| crystal | symmetry | functional | permittivity at 633 nm (ε1) | permittivity at 633 nm (ε2) |
|---|---|---|---|---|
| La5Pd2Al intermetallic | I4/mcm | r2SCAN | -8.7 | 18 |